Computed values

Task: estimate the r2SCAN+U+rVV10 result for CrIn$_{4}$Cl$_{7}$ in No. 12.
Answer: E_above_hull 49 meV atom⁻¹, DOS at the Fermi level 0.25 per eV per atom, unenhanced Sommerfeld coefficient γ 7.1 mJ/(mol K²) and density 4.01 g/cm³